[DFT (PBEsol)] HfSi5Ge6 (#8): unit cell volume = 497.8 Å³, number of atoms in the cell = 24
[r²SCAN+rVV10] Cs5HgBi2 (C2/c): cell volume V (32 atoms) = 1677 Å³
[PET-OMat-S (machine-learned potential)] YDy (#221) (remark: not the ground state): unit cell volume = 64.42 Å³, number of formula units Z = 1
[r²SCAN+rVV10] Hg (#225): cell volume V (4 atoms) = 98.64 Å³